PBEsol gives Fe6AlGaSi4 (iron aluminum gallium silicide) (#139) (ε_[001] = -1.5%, uniaxial) a lowest optical phonon at the zone centre (negative if imaginary) of 139.6 cm⁻¹.
PBEsol gives Na2BiInTe4 (sodium bismuth indium telluride) (#10) a lowest optical phonon at the zone centre (negative if imaginary) of 31.62 cm⁻¹.
PBEsol predicts that Y3IrNi2Al3 (P-62m) has a lowest optical phonon at the zone centre (negative if imaginary) of 92.81 cm⁻¹, a resistivity from phonons at 300 K (in the basal plane) of 84.85 μΩ cm, a resistivity from phonons at 300 K (along c) of 33.00 μΩ cm, an electron-phonon coupling constant λ of 0.561 and an electrons' mean free path at 300 K of 2.790 nm.
r2SCAN predicts that Cd2Ge2AsP3 (#5) (ε_[100] = -2%, uniaxial) has a lowest optical phonon at the zone centre (negative if imaginary) of 57.78 cm⁻¹.
r2SCAN predicts that the Sc-Zr-W compound ScZrW4 (#216) (biaxially strained by -1.5% in the (111) plane) has a lowest optical phonon at the zone centre (negative if imaginary) of 134.7 cm⁻¹.
PBEsol predicts that InP3Sb4 (Cm) (on the lattice of InB3Sb4) has a lowest optical phonon at the zone centre (negative if imaginary) of 44.04 cm⁻¹.
PBEsol gives Ti2BiAs (R-3m) a lowest optical phonon at the zone centre (negative if imaginary) of 113.0 cm⁻¹.
PBEsol predicts that La2PtSe (R-3m) has a lowest optical phonon at the zone centre (negative if imaginary) of 74.73 cm⁻¹, a resistivity from phonons at 300 K (in the basal plane) of 36.78 μΩ cm, a resistivity from phonons at 300 K (along c) of 85.04 μΩ cm, an electron-phonon coupling constant λ of 0.230 and an electrons' mean free path at 300 K of 7.486 nm.